1. PtSeS [Pm, No. 6], ordered Pm structure with 46% unlike-atom pairs: TM (remark: doubtful: it includes the strain energy of another functional's geometry) energy relative to the P2/m order with 67% unlike pairs 5.048 meV/atom